Simulation summary

A neutral Hg-on-S antisite (site 5 of 6) in Cd4HgS6Zn (#156) (36-atom host supercell) was studied in HSE06 (remark: doubtful: the moment doesn't fit the electron count, so bands are partly filled on this k-mesh), where its calculated largest energy gap near the Fermi level equals 0.972 eV, its calculated energy gap between occupied and unoccupied states equals 0.000 eV, its total spin magnetic moment of the cell equals 1.5 Bohr magnetons and its largest atomic spin magnetic moment equals 0.188 Bohr magnetons.

Within HISS, ordered ScPt2Zn0.5Cd0.5 (#65) is found to have a calculated band-gap energy of 0.0 eV.

ordered Mg0.5Zn0.5S (#122) was studied in HSE06, where its calculated band-gap energy equals 3.9 eV.

Ca2LaO6Ta (#12) was studied in PBEsol, where its calculated smallest direct gap equals 3.594 eV.

Within r2SCAN, Ba2Cu2CrF12 (P-1) is found to have a spin polarization P at the Fermi energy of -100 %.

FeLaSi (#62) was studied in r2SCAN, where its Fe–Si nearest-neighbor distance equals 2.51 Å and its La–Fe nearest-neighbor distance equals 2.98 Å.

Within r2SCAN, HgO8PuV2 (#12) is found to have an energy above hull (E_hull) of 24 meV per atom, a crystal binding energy relative to isolated atoms of 5.39 eV atom⁻¹, a calculated density of 5.53 g/cm3 and a formation enthalpy with spin-orbit coupling of -2.423 eV atom⁻¹.

Within r2SCAN+rVV10, CdGeS4Tl2 (#121) is found to have an elastic shear modulus of 14.3 GPa, a Young's modulus of 37.9 GPa, a Poisson's coefficient ν of 0.32, a calculated density of 6.14 g/cm3, a B of 35.0 GPa and a universal elastic anisotropy index of 1.4.

magnesium silicon nitride (100) deposited on bismuth tantalate (110) was studied in r2SCAN+rVV10, where its separation work equals 2.32 J m⁻², its minimum atom–atom distance between film and substrate equals 1.66 Å and its interface dipole equals 0.430 eV.

Within HSE06, La3O14Ti4Y (#166) is found to have a calculated band-gap energy of 4.5 eV.

Within r2SCAN+rVV10 shifted to the HSE06 gap, C15H18O7 (P21) is found to have a direct absorption edge (α = 1 μm⁻¹) of 5.05 eV, a calculated optical absorption onset relative to Eg of 0.01 eV, a direct absorption edge (α = 10 μm⁻¹) of 5.08 eV, an α_direct at λ = 589 nm of 0.00 per μm and an ideal solar cell efficiency for a 0.5 μm thick absorber with direct absorption only of 0.0 %.

yttrium monoselenide (100) deposited on copper zinc silicon sulfide (010) was studied in r2SCAN+rVV10 (remark: this method failed a lab check: work of separation), where its separation work equals 0.490 J m⁻².

Within r2SCAN, As3KMn4 (#123) is found to have a calculated density of 4.55 g/cm3, a formation energy with respect to competing phases of -38 meV per atom and a crystal binding energy relative to isolated atoms of 3.36 eV atom⁻¹.

Within HSE06 + SOC, electron carriers in MgPSSe2 (#12) is found to have a maximum PF/τ at 300 K of 17 ×10¹⁰ W/(m K² s), a maximum PF/τ at 600 K of 40 ×10¹⁰ W/(m K² s) and a maximum PF/τ at 900 K of 61 ×10¹⁰ W/(m K² s).

ordered Mg0.5Cd0.5Te (#31) was studied in r2SCAN+rVV10 and r2SCAN, where its elastic tensor component C44 equals 10.6 GPa, its elastic tensor component C55 equals 11.1 GPa and its elastic tensor component C66 equals 12.3 GPa.

a-SiO2-Al2O3-GeO2-ZrO2 (molar ratio 61.2:9.3:17.5:12) was studied in r2SCAN+rVV10 (remark: a learned potential made the glass), where its minimum thermal conductivity at 300 K (Cahill-Pohl model) equals 1.0 W m-1 K-1, its high-temperature limit of the Cahill-Pohl minimum thermal conductivity equals 1.2 W m-1 K-1, its longitudinal sound speed cL equals 5.52 km s⁻¹ and its transverse speed of sound equals 3.16 km s⁻¹.

Within r2SCAN, Ga4Ir5Zn (#123) is found to have a formation enthalpy of -0.4 eV atom⁻¹.

potassium tantalate (KTaO3) (#148) was studied in DD-r2SCANH, where its calculated band-gap energy equals 7.5 eV. As measured, KTaO3 (perovskite, cubic, Pm-3m) has a band gap of 3.65 eV (77 K, second of two analyses, Faraday effect).

Within r2SCAN+rVV10, a-In2O3-Ga2O3-ZnO-SnO2 (molar ratio 35.4:18.5:30.8:15.4) (remark: a learned potential made the glass) is found to have an isochoric specific heat capacity from harmonic phonons at 100 K of 0.183 J g⁻¹ K⁻¹, an isochoric specific heat capacity from harmonic phonons at 150 K of 0.264 J g⁻¹ K⁻¹, an isochoric specific heat capacity from harmonic phonons at 200 K of 0.326 J g⁻¹ K⁻¹, an isochoric specific heat capacity from harmonic phonons at 250 K of 0.372 J g⁻¹ K⁻¹, an isochoric specific heat capacity from harmonic phonons at 300 K of 0.405 J g⁻¹ K⁻¹ and an isochoric specific heat capacity from harmonic phonons at 400 K of 0.447 J g⁻¹ K⁻¹.

Within r2SCAN, CuGa3P2S2 (P-4m2) is found to have a V/N of 19 Å³ per atom.

Within r2SCAN+rVV10, Pm-3m ZrIr3(111) on Fm-3m CoSi2(111) is found to have a separation work of 4.34 J m⁻², a minimum atom–atom distance between film and substrate of 2.26 Å and a CPD of -0.516 eV.

Ba4Fe2S4I5 (I4/m) was studied in r2SCAN+rVV10, where its elastic tensor component C11 equals 48.5 GPa, its elastic tensor component C12 equals 21.2 GPa, its elastic tensor component C13 equals 21.0 GPa, its elastic tensor component C33 equals 58.8 GPa, its elastic tensor component C44 equals 19.1 GPa and its elastic tensor component C66 equals 17.0 GPa.

Within r2SCAN, silver tetrafluoroborate (AgBF4) (#63) is found to have a calculated density of 4.04 g/cm3.

ordered Mg0.6Zn0.4S0.6Se0.4 (#8) was studied in r2SCAN, where its calculated band-gap energy equals 2.9 eV.